Task: estimate the DFT-r2SCAN result for Eu2Y3S6 [C2/m].
Answer: cell volume V 547.8 Å³, number of atoms in the cell 22 and volume per atom 24.90 Å³

Q: What does DFT-r2SCAN give for Ag6As2O6SeS [R3]?
A: The cell volume V (hexagonal axes) is 840.9 Å³ and the number of formula units Z is 3.

Q: What does DFT-PBEsol give for Cu2Mg2Ca3As4 [P-3m1, #164]?
A: The cell volume V is 229.4 Å³ and the number of formula units Z is 1.

Task: estimate the r2SCAN+U result for InCrB2O6 [R-3, #148].
Answer: cell volume V (hexagonal axes) 286.5 Å³ and number of formula units Z 3